With r2SCAN meta-GGA, we obtain for MgGa<sub>12</sub>Al<sub>6</sub> in No. 166 an unscreened Drude plasma frequency ħω_p of 6.01 eV, a lowest principal unscreened plasma frequency of 4.60 eV, an energy of the lowest-lying plasmon of 14.07 eV, a −Re(ε)/Im(ε) at a wavelength of 633 nm of 1.5, a fraction of incident sunlight absorbed by an opaque specimen of 14 % and a visible transmittance T<sub>vis</sub> at a film thickness of 10 nm of 11 %.

Calculations on Ce2PuO4Te in P4/mmm with r²SCAN+U yield an unscreened Drude plasma frequency ħω_p of 0.39 eV, an energy of the lowest-lying plasmon of 0.57 eV, a width of the transparency window above the plasmon of 1.54 eV, a fraction of incident sunlight absorbed by an opaque specimen of 78 %, a visible transmittance T<sub>vis</sub> at a film thickness of 10 nm of 72 % and an absorptive part ε<sub>2</sub> of the interband dielectric function averaged from 800 to 2500 nm of 0.35.

Calculations on Sc<sub>3</sub>Mg<sub>2</sub>Zr in No. 123 with r2SCAN meta-GGA yield an unscreened Drude plasma frequency ħω_p of 3.24 eV, a lowest principal unscreened plasma frequency of 2.09 eV, an energy of the lowest-lying plasmon of 13.07 eV, a −Re(ε)/Im(ε) at a wavelength of 633 nm of 0.35, a fraction of incident sunlight absorbed by an opaque specimen of 40 % and a visible transmittance T<sub>vis</sub> at a film thickness of 10 nm of 31 %.

Calculations on CaMgRh in No. 62 with r2SCAN meta-GGA yield an unscreened Drude plasma frequency ħω_p of 3.66 eV, a lowest principal unscreened plasma frequency of 3.45 eV, an energy of the lowest-lying plasmon of 7.81 eV, a −Re(ε)/Im(ε) at a wavelength of 633 nm of 0.38, a fraction of incident sunlight absorbed by an opaque specimen of 39 % and a visible transmittance T<sub>vis</sub> at a film thickness of 10 nm of 29 %.

With r2SCAN meta-GGA, we obtain for SrY<sub>4</sub>Al<sub>5</sub> in No. 123 an unscreened Drude plasma frequency ħω_p of 3.38 eV, a lowest principal unscreened plasma frequency of 2.34 eV, an energy of the lowest-lying plasmon of 12.92 eV, a −Re(ε)/Im(ε) at a wavelength of 633 nm of 0.11, a fraction of incident sunlight absorbed by an opaque specimen of 42 % and a visible transmittance T<sub>vis</sub> at a film thickness of 10 nm of 18 %.

Calculations on TiNb<sub>2</sub>S<sub>6</sub> in No. 12 with r²SCAN+rVV10 yield an unscreened Drude plasma frequency ħω_p of 3.66 eV, a lowest principal unscreened plasma frequency of 1.47 eV, an energy of the lowest-lying plasmon of 8.35 eV, a fraction of incident sunlight absorbed by an opaque specimen of 60 %, a visible transmittance T<sub>vis</sub> at a film thickness of 10 nm of 52 % and a width of the hyperbolic region of 0.27 eV.

With r2SCAN meta-GGA, we obtain for MoIrGa in No. 107 an unscreened Drude plasma frequency ħω_p of 4.20 eV, a lowest principal unscreened plasma frequency of 3.25 eV, an energy of the lowest-lying plasmon of 16.97 eV, a fraction of incident sunlight absorbed by an opaque specimen of 44 %, a visible transmittance T<sub>vis</sub> at a film thickness of 10 nm of 16 % and a width of the hyperbolic region of 0.00 eV.

Calculations on La5Pt5Au2 in C2/m with r2SCAN meta-GGA yield an unscreened Drude plasma frequency ħω_p of 2.90 eV, a lowest principal unscreened plasma frequency of 2.37 eV, an energy of the lowest-lying plasmon of 11.82 eV, a fraction of incident sunlight absorbed by an opaque specimen of 48 %, a visible transmittance T<sub>vis</sub> at a film thickness of 10 nm of 35 % and a width of the hyperbolic region of 0.00 eV.

Calculations on Sc<sub>2</sub>NiSn<sub>6</sub> in No. 65 with r2SCAN meta-GGA yield an unscreened Drude plasma frequency ħω_p of 4.39 eV, a lowest principal unscreened plasma frequency of 2.96 eV, an energy of the lowest-lying plasmon of 14.37 eV, a −Re(ε)/Im(ε) at a wavelength of 633 nm of 0.17, a fraction of incident sunlight absorbed by an opaque specimen of 37 % and a visible transmittance T<sub>vis</sub> at a film thickness of 10 nm of 17 %.

Calculations on SrMgRuGa2 in P4/mmm with r2SCAN meta-GGA yield an unscreened Drude plasma frequency ħω_p of 3.03 eV, a lowest principal unscreened plasma frequency of 2.97 eV, an energy of the lowest-lying plasmon of 0.78 eV, an onset of interband transitions of 0.63 eV, a width of the transparency window above the plasmon of 0.00 eV and a fraction of incident sunlight absorbed by an opaque specimen of 62 %.

Calculations on Pu<sub>3</sub>PbH in No. 221 with r2SCAN meta-GGA yield an unscreened Drude plasma frequency ħω_p of 1.65 eV, an energy of the lowest-lying plasmon of 12.10 eV, a fraction of incident sunlight absorbed by an opaque specimen of 49 %, a visible transmittance T<sub>vis</sub> at a film thickness of 10 nm of 25 % and an absorptive part ε<sub>2</sub> of the interband dielectric function averaged from 800 to 2500 nm of 24.

Calculations on Tb<sub>2</sub>CdGe<sub>2</sub> in No. 127 with r2SCAN meta-GGA yield an unscreened Drude plasma frequency ħω_p of 2.94 eV, a lowest principal unscreened plasma frequency of 2.71 eV, an energy of the lowest-lying plasmon of 14.75 eV, a fraction of incident sunlight absorbed by an opaque specimen of 51 %, a visible transmittance T<sub>vis</sub> at a film thickness of 10 nm of 21 % and a width of the hyperbolic region of 0.00 eV.

Calculations on SrCa<sub>2</sub>Cu<sub>2</sub>Si<sub>2</sub> in No. 166 with r2SCAN meta-GGA yield an unscreened Drude plasma frequency ħω_p of 2.67 eV, a lowest principal unscreened plasma frequency of 1.63 eV, an energy of the lowest-lying plasmon of 12.47 eV, a fraction of incident sunlight absorbed by an opaque specimen of 54 %, a visible transmittance T<sub>vis</sub> at a film thickness of 10 nm of 21 % and a width of the hyperbolic region of 0.00 eV.

Calculations on SrY<sub>12</sub>Ni<sub>6</sub> in No. 204 with r2SCAN meta-GGA yield an unscreened Drude plasma frequency ħω_p of 1.03 eV, an energy of the lowest-lying plasmon of 11.71 eV, a −Re(ε)/Im(ε) at a wavelength of 633 nm of 0.09, a fraction of incident sunlight absorbed by an opaque specimen of 42 %, a visible transmittance T<sub>vis</sub> at a film thickness of 10 nm of 26 % and an absorptive part ε<sub>2</sub> of the interband dielectric function averaged from 800 to 2500 nm of 40.

With r2SCAN meta-GGA, we obtain for Zr2Be2Tl in Cmmm an unscreened Drude plasma frequency ħω_p of 3.39 eV, a lowest principal unscreened plasma frequency of 2.49 eV, an energy of the lowest-lying plasmon of 6.66 eV, a fraction of incident sunlight absorbed by an opaque specimen of 46 %, a visible transmittance T<sub>vis</sub> at a film thickness of 10 nm of 23 % and a width of the hyperbolic region of 0.00 eV.

Calculations on Nb<sub>3</sub>Mo<sub>5</sub> in No. 229 with r2SCAN meta-GGA yield an unscreened Drude plasma frequency ħω_p of 7.74 eV, an energy of the lowest-lying plasmon of 11.15 eV, a −Re(ε)/Im(ε) at a wavelength of 633 nm of 0.09, a fraction of incident sunlight absorbed by an opaque specimen of 32 %, a visible transmittance T<sub>vis</sub> at a film thickness of 10 nm of 16 % and an absorptive part ε<sub>2</sub> of the interband dielectric function averaged from 800 to 2500 nm of 32.

Calculations on La3AlO in Pm-3m with r²SCAN+rVV10 yield an unscreened Drude plasma frequency ħω_p of 3.91 eV, an energy of the lowest-lying plasmon of 8.55 eV, a −Re(ε)/Im(ε) at a wavelength of 633 nm of 0.56, a fraction of incident sunlight absorbed by an opaque specimen of 39 %, a visible transmittance T<sub>vis</sub> at a film thickness of 10 nm of 26 % and an absorptive part ε<sub>2</sub> of the interband dielectric function averaged from 800 to 2500 nm of 29.

Calculations on TiNbRh<sub>2</sub> in No. 123 with r2SCAN meta-GGA yield an unscreened Drude plasma frequency ħω_p of 4.60 eV, a lowest principal unscreened plasma frequency of 3.20 eV, an energy of the lowest-lying plasmon of 9.76 eV, a −Re(ε)/Im(ε) at a wavelength of 633 nm of 0.06, a fraction of incident sunlight absorbed by an opaque specimen of 38 % and a visible transmittance T<sub>vis</sub> at a film thickness of 10 nm of 17 %.

Calculations on ordered CoTe<sub>1.5</sub>Se<sub>0.5</sub> in No. 12 with r²SCAN+rVV10 yield an unscreened Drude plasma frequency ħω_p of 3.88 eV, a lowest principal unscreened plasma frequency of 2.73 eV, an energy of the lowest-lying plasmon of 19.45 eV, a fraction of incident sunlight absorbed by an opaque specimen of 45 %, a visible transmittance T<sub>vis</sub> at a film thickness of 10 nm of 24 % and a width of the hyperbolic region of 0.00 eV.

With r2SCAN meta-GGA, we obtain for LuPdAl in No. 189 an unscreened Drude plasma frequency ħω_p of 4.75 eV, a lowest principal unscreened plasma frequency of 3.99 eV, an energy of the lowest-lying plasmon of 15.15 eV, a −Re(ε)/Im(ε) at a wavelength of 633 nm of 0.18, a fraction of incident sunlight absorbed by an opaque specimen of 38 % and a visible transmittance T<sub>vis</sub> at a film thickness of 10 nm of 34 %.

Calculations on Hf<sub>2</sub>Cu<sub>2</sub>Ga in No. 127 with r2SCAN meta-GGA yield an unscreened Drude plasma frequency ħω_p of 3.57 eV, a lowest principal unscreened plasma frequency of 2.76 eV, an energy of the lowest-lying plasmon of 15.99 eV, a −Re(ε)/Im(ε) at a wavelength of 633 nm of 0.00, a fraction of incident sunlight absorbed by an opaque specimen of 41 % and a visible transmittance T<sub>vis</sub> at a film thickness of 10 nm of 22 %.

Calculations on Y<sub>2</sub>MgBi in No. 123 with r²SCAN+rVV10 yield an unscreened Drude plasma frequency ħω_p of 2.15 eV, a lowest principal unscreened plasma frequency of 1.69 eV, an energy of the lowest-lying plasmon of 13.25 eV, a fraction of incident sunlight absorbed by an opaque specimen of 49 %, a visible transmittance T<sub>vis</sub> at a film thickness of 10 nm of 21 % and a width of the hyperbolic region of 0.00 eV.

Calculations on CaNbGe<sub>3</sub> in No. 194 with r2SCAN meta-GGA yield an unscreened Drude plasma frequency ħω_p of 3.20 eV, a lowest principal unscreened plasma frequency of 2.85 eV, an energy of the lowest-lying plasmon of 15.78 eV, a fraction of incident sunlight absorbed by an opaque specimen of 48 %, a visible transmittance T<sub>vis</sub> at a film thickness of 10 nm of 23 % and a width of the hyperbolic region of 0.00 eV.

Calculations on Zr<sub>3</sub>Ga in No. 223 with r2SCAN meta-GGA yield an unscreened Drude plasma frequency ħω_p of 3.72 eV, an energy of the lowest-lying plasmon of 16.17 eV, a −Re(ε)/Im(ε) at a wavelength of 633 nm of 0.26, a fraction of incident sunlight absorbed by an opaque specimen of 34 %, a visible transmittance T<sub>vis</sub> at a film thickness of 10 nm of 21 % and an absorptive part ε<sub>2</sub> of the interband dielectric function averaged from 800 to 2500 nm of 60.